When the Rh-In-Sn compound Rh2InSn2 (space group Pmmn) is calculated with r2SCAN (remark: metallic, and in good metals electrons carry most of the heat), the bulk over shear modulus is 3.00, the longitudinal sound speed is 4.37 km/s, the transverse sound speed is 2.10 km/s, the mean sound speed is 2.36 km/s, the Debye temperature is 261 K and the minimum lattice thermal conductivity is 0.66 W/(m K).
When the Y-Fe-Ga compound YFe6Ga6 (space group Immm) is calculated with r2SCAN (remark: metallic, and in good metals electrons carry most of the heat), the bulk over shear modulus is 1.77, the longitudinal sound speed is 5.41 km/s, the transverse sound speed is 3.07 km/s, the mean sound speed is 3.41 km/s, the Debye temperature is 420 K and the minimum lattice thermal conductivity is 1.1 W/(m K).
We ran r2SCAN on La2RhIr3 (space group R-3m) (remark: metallic, and in good metals electrons carry most of the heat) and found that its bulk over shear modulus is 2.87, its longitudinal sound speed is 4.30 km/s, its transverse sound speed is 2.10 km/s, its mean sound speed is 2.36 km/s, its Debye temperature is 263 K and its minimum lattice thermal conductivity is 0.66 W/(m K).
When the scandium cobalt platinum silicide Sc2CoPt3Si4 (space group P-4m2) is calculated with r2SCAN (remark: metallic, and in good metals electrons carry most of the heat), the bulk over shear modulus is 2.63, the longitudinal sound speed is 5.18 km/s, the transverse sound speed is 2.61 km/s, the mean sound speed is 2.92 km/s, the Debye temperature is 348 K and the minimum lattice thermal conductivity is 0.93 W/(m K).
We ran r2SCAN on the Hf-Cu-Al compound HfCu4Al8 (space group I4/mmm) (remark: metallic, and in good metals electrons carry most of the heat) and found that its bulk over shear modulus is 1.86, its longitudinal sound speed is 6.13 km/s, its transverse sound speed is 3.43 km/s, its mean sound speed is 3.82 km/s, its Debye temperature is 467 K and its minimum lattice thermal conductivity is 1.2 W/(m K).
We ran r2SCAN on the calcium palladium tin germanide Ca2Pd4Sn3Ge (space group P-4m2) (remark: metallic, and in good metals electrons carry most of the heat) and found that its bulk over shear modulus is 5.46, its longitudinal sound speed is 3.85 km/s, its transverse sound speed is 1.48 km/s, its mean sound speed is 1.68 km/s, its Debye temperature is 180 K and its minimum lattice thermal conductivity is 0.49 W/(m K).
When CaBiIn2Te4 (space group P2/m) is calculated with r2SCAN+rVV10 (remark: metallic, and in good metals electrons carry most of the heat), the bulk over shear modulus is 1.79, the longitudinal sound speed is 3.35 km/s, the transverse sound speed is 1.89 km/s, the mean sound speed is 2.11 km/s, the Debye temperature is 198 K and the minimum lattice thermal conductivity is 0.39 W/(m K).
We ran r2SCAN on the Hf-Ag-Zn compound HfAg2Zn9 (space group R-3m) (remark: metallic, and in good metals electrons carry most of the heat) and found that its bulk over shear modulus is 2.89, its longitudinal sound speed is 4.12 km/s, its transverse sound speed is 2.01 km/s, its mean sound speed is 2.25 km/s, its Debye temperature is 271 K and its minimum lattice thermal conductivity is 0.74 W/(m K).
When the Ag-Zn-Bi compound AgZnBi (space group C2/m) is calculated with r2SCAN+rVV10 (remark: metallic, and in good metals electrons carry most of the heat), the bulk over shear modulus is 3.26, the longitudinal sound speed is 2.92 km/s, the transverse sound speed is 1.36 km/s, the mean sound speed is 1.53 km/s, the Debye temperature is 162 K and the minimum lattice thermal conductivity is 0.40 W/(m K).
We ran r2SCAN on BaGa2O4 (space group Cc) and found that its bulk over shear modulus is 2.39, its longitudinal sound speed is 3.69 km/s, its transverse sound speed is 1.91 km/s, its mean sound speed is 2.14 km/s, its Debye temperature is 251 K and its minimum lattice thermal conductivity is 0.65 W/(m K).
We ran r2SCAN on the Sc-Mg-Zn compound Sc3Mg2Zn2 (space group C2/m) (remark: metallic, and in good metals electrons carry most of the heat) and found that its bulk over shear modulus is 1.64, its longitudinal sound speed is 5.51 km/s, its transverse sound speed is 3.19 km/s, its mean sound speed is 3.54 km/s, its Debye temperature is 386 K and its minimum lattice thermal conductivity is 0.89 W/(m K).
We ran r2SCAN on the scandium ruthenium antimonide Sc3Ru4Sb (space group R-3m) (remark: metallic, and in good metals electrons carry most of the heat) and found that its bulk over shear modulus is 2.28, its longitudinal sound speed is 5.65 km/s, its transverse sound speed is 2.97 km/s, its mean sound speed is 3.32 km/s, its Debye temperature is 391 K and its minimum lattice thermal conductivity is 1.0 W/(m K).
When the magnesium zinc iron oxide Mg14ZnFeO16 (space group Pmmm) is calculated with r2SCAN+U, the bulk over shear modulus is 1.38, the longitudinal sound speed is 9.16 km/s, the transverse sound speed is 5.56 km/s, the mean sound speed is 6.14 km/s, the Debye temperature is 867 K and the minimum lattice thermal conductivity is 2.5 W/(m K).
When the Mg-Pd-Pt compound MgPd6Pt (space group Fm-3m) is calculated with r2SCAN (remark: metallic, and in good metals electrons carry most of the heat), the bulk over shear modulus is 3.38, the longitudinal sound speed is 4.59 km/s, the transverse sound speed is 2.11 km/s, the mean sound speed is 2.38 km/s, the Debye temperature is 287 K and the minimum lattice thermal conductivity is 0.81 W/(m K).
When yttrium scandate (YScO3) (space group P63/mmc) is calculated with r2SCAN, the bulk over shear modulus is 2.18, the longitudinal sound speed is 7.70 km/s, the transverse sound speed is 4.11 km/s, the mean sound speed is 4.59 km/s, the Debye temperature is 573 K and the minimum lattice thermal conductivity is 1.6 W/(m K).
We ran r2SCAN+rVV10 on C6H10N3O6PZn (space group P-1) and found that its bulk over shear modulus is 2.16, its longitudinal sound speed is 4.08 km/s, its transverse sound speed is 2.19 km/s, its mean sound speed is 2.44 km/s, its Debye temperature is 346 K and its minimum lattice thermal conductivity is 1.1 W/(m K).
When the La-Mg-In compound La9MgIn2 (space group P4/mmm) is calculated with r2SCAN (remark: metallic, and in good metals electrons carry most of the heat), the bulk over shear modulus is 1.60, the longitudinal sound speed is 3.13 km/s, the transverse sound speed is 1.83 km/s, the mean sound speed is 2.03 km/s, the Debye temperature is 188 K and the minimum lattice thermal conductivity is 0.37 W/(m K).
We ran r2SCAN on La3Ni2Cu9 (space group Immm) (remark: metallic, and in good metals electrons carry most of the heat) and found that its bulk over shear modulus is 2.91, its longitudinal sound speed is 4.10 km/s, its transverse sound speed is 1.99 km/s, its mean sound speed is 2.24 km/s, its Debye temperature is 262 K and its minimum lattice thermal conductivity is 0.69 W/(m K).
When the terbium molybdenum silicide Tb2Mo3Si4 (space group P21/c) is calculated with r2SCAN (remark: metallic, and in good metals electrons carry most of the heat), the bulk over shear modulus is 1.57, the longitudinal sound speed is 6.21 km/s, the transverse sound speed is 3.65 km/s, the mean sound speed is 4.04 km/s, the Debye temperature is 470 K and the minimum lattice thermal conductivity is 1.1 W/(m K).
We ran r2SCAN on chromium monosilicide (CrSi) (space group P4/nmm) (remark: metallic, and in good metals electrons carry most of the heat) and found that its bulk over shear modulus is 1.46, its longitudinal sound speed is 8.74 km/s, its transverse sound speed is 5.23 km/s, its mean sound speed is 5.78 km/s, its Debye temperature is 761 K and its minimum lattice thermal conductivity is 2.1 W/(m K).
We ran r2SCAN on the sodium copper arsenide NaCu4As2 (space group R-3m) (remark: metallic, and in good metals electrons carry most of the heat) and found that its bulk over shear modulus is 2.85, its longitudinal sound speed is 3.82 km/s, its transverse sound speed is 1.87 km/s, its mean sound speed is 2.10 km/s, its Debye temperature is 247 K and its minimum lattice thermal conductivity is 0.66 W/(m K).
We ran r2SCAN+rVV10 on C24H27NO6 (space group P1) and found that its bulk over shear modulus is 2.87, its longitudinal sound speed is 3.74 km/s, its transverse sound speed is 1.82 km/s, its mean sound speed is 2.05 km/s, its Debye temperature is 295 K and its minimum lattice thermal conductivity is 0.96 W/(m K).
When trirutile cobalt antimonate is calculated with r2SCAN+U, the bulk over shear modulus is 2.02, the longitudinal sound speed is 7.13 km/s, the transverse sound speed is 3.89 km/s, the mean sound speed is 4.34 km/s, the Debye temperature is 576 K and the minimum lattice thermal conductivity is 1.6 W/(m K).
We ran r2SCAN+rVV10 on C12H12N2O2S (space group P-1) and found that its bulk over shear modulus is 2.06, its longitudinal sound speed is 3.64 km/s, its transverse sound speed is 1.98 km/s, its mean sound speed is 2.20 km/s, its Debye temperature is 311 K and its minimum lattice thermal conductivity is 0.95 W/(m K).
When the Sr-Ag-Zn compound Sr2Ag2Zn15 (space group R-3m) is calculated with r2SCAN (remark: metallic, and in good metals electrons carry most of the heat), the bulk over shear modulus is 1.87, the longitudinal sound speed is 4.21 km/s, the transverse sound speed is 2.35 km/s, the mean sound speed is 2.62 km/s, the Debye temperature is 304 K and the minimum lattice thermal conductivity is 0.75 W/(m K).
When the Ba-Mg compound Ba13Mg2 (space group P-1) is calculated with r2SCAN (remark: metallic, and in good metals electrons carry most of the heat), the bulk over shear modulus is 1.56, the longitudinal sound speed is 2.21 km/s, the transverse sound speed is 1.30 km/s, the mean sound speed is 1.44 km/s, the Debye temperature is 109 K and the minimum lattice thermal conductivity is 0.17 W/(m K).
When Bi2O5S (space group P1) is calculated with r2SCAN, the bulk over shear modulus is 1.53, the longitudinal sound speed is 3.49 km/s, the transverse sound speed is 2.06 km/s, the mean sound speed is 2.29 km/s, the Debye temperature is 279 K and the minimum lattice thermal conductivity is 0.71 W/(m K).
When Ba6NPSb2 (space group P21/c) is calculated with r2SCAN+rVV10, the bulk over shear modulus is 2.35, the longitudinal sound speed is 3.30 km/s, the transverse sound speed is 1.72 km/s, the mean sound speed is 1.92 km/s, the Debye temperature is 171 K and the minimum lattice thermal conductivity is 0.33 W/(m K).
We ran r2SCAN on the lanthanum rhodium tin phosphide LaRh2SnP (space group P4/nmm) (remark: metallic, and in good metals electrons carry most of the heat) and found that its bulk over shear modulus is 2.84, its longitudinal sound speed is 4.91 km/s, its transverse sound speed is 2.40 km/s, its mean sound speed is 2.70 km/s, its Debye temperature is 301 K and its minimum lattice thermal conductivity is 0.76 W/(m K).
When the Ni-Pt-Al compound Ni3Pt4Al2 (space group C2/m) is calculated with r2SCAN (remark: metallic, and in good metals electrons carry most of the heat), the bulk over shear modulus is 2.87, the longitudinal sound speed is 4.78 km/s, the transverse sound speed is 2.33 km/s, the mean sound speed is 2.62 km/s, the Debye temperature is 329 K and the minimum lattice thermal conductivity is 0.94 W/(m K).
When BSc5Se4 (space group I4/m) is calculated with r2SCAN (remark: metallic, and in good metals electrons carry most of the heat), the bulk over shear modulus is 1.45, the longitudinal sound speed is 5.86 km/s, the transverse sound speed is 3.51 km/s, the mean sound speed is 3.88 km/s, the Debye temperature is 430 K and the minimum lattice thermal conductivity is 0.99 W/(m K).
When the La-Rh-Sn compound La2Rh2Sn (space group C2/c) is calculated with r2SCAN (remark: metallic, and in good metals electrons carry most of the heat), the bulk over shear modulus is 4.02, the longitudinal sound speed is 3.79 km/s, the transverse sound speed is 1.64 km/s, the mean sound speed is 1.85 km/s, the Debye temperature is 192 K and the minimum lattice thermal conductivity is 0.48 W/(m K).